Calculations on arsenic incorporated on the titanium sublattice (next to 10 Pd and 4 Ti) in tetragonal Pd5Ti3 in P4/mmm (16.7% As doping) with DFT (r2SCAN) yield a density of states within about 0.4 eV of the Fermi energy of 0.705 states/eV per atom. With hybrid DFT (HSE06), we obtain for tetragonal Br4Cs2I2V in I4/mmm a largest sphere-integrated V moment magnitude of 1.07 μB. With DFT (r2SCAN), we obtain for La2FeRuAs2O2 in P-4m2 a mean Bader basin volume V_Bader of La of 19.5 Å3, a mean Bader basin volume V_Bader of Fe of 12.8 Å3, a mean Bader basin volume V_Bader of Ru of 19.1 Å3, a mean Bader basin volume V_Bader of As of 23.6 Å3 and a mean Bader basin volume V_Bader of O of 13.3 Å3. With r2SCAN+rVV10, we obtain for orthorhombic Bi3GaS6 in Cmc2_1 a root-mean-square displacement of bismuth atoms along a at 298 K of 0.132 Å, an RMS atomic displacement (Bi, b axis, 298 K) of 0.134 Å, a √⟨u_c²⟩ of Bi at 298 K of 0.119 Å, a root-mean-square displacement of gallium atoms along a at 298 K of 0.115 Å, an RMS atomic displacement (Ga, b axis, 298 K) of 0.106 Å and a √⟨u_c²⟩ of Ga at 298 K of 0.092 Å. Calculations on tetragonal As2LaO8Y(112) surface in I-4 (top layer O, then O, from the bulk band edges) with DFT (r2SCAN) yield a surface ionization potential (IP) of 7.79 eV. With DFT (r2SCAN), we obtain for rhombohedral K2O8S2Sr in R-3m a shortest S–O distance of 1.48 Å, a shortest Sr–O distance of 2.60 Å and a shortest K–O distance of 2.71 Å. With r2SCAN+rVV10, we obtain for C6H8KNO4 in C2/c a 3p orbital population per K atom (occupied states) of 6.0, a mean energy of the filled potassium 3p states measured from the valence band edge of -11.67 eV, a 2p orbital population per C atom (occupied states) of 2.8, a mean energy of the filled carbon 2p states measured from the valence band edge of -4.83 eV, a 2p orbital population per O atom (occupied states) of 4.5 and a mean energy of the filled oxygen 2p states measured from the valence band edge of -3.46 eV. With DFT (r2SCAN), we obtain for Pt3AuAs8 in R-3 a bulk modulus K of 137 GPa. Calculations on hexagonal Ni3Si2V in P-6m2 with DFT (r2SCAN) yield a density of states within about 0.2 eV of the Fermi energy of 0.688 states/eV per atom. With DFT (r2SCAN), we obtain for monoclinic Gd3O24Y13 in C2 a 2p orbital population per O atom (occupied states) of 4.9 and a mean energy of the filled oxygen 2p states measured from the valence band edge of -1.47 eV. With DFT (r2SCAN), we obtain for orthorhombic GeMg5Sc6 in Cmmm an average Sc Bader charge of 0.99 e and an average Ge Bader charge of -2.69 e. With DFT (r2SCAN), we obtain for tetragonal LiRu5V4 in P4/mmm a calculated electronic band gap of 0.00 eV.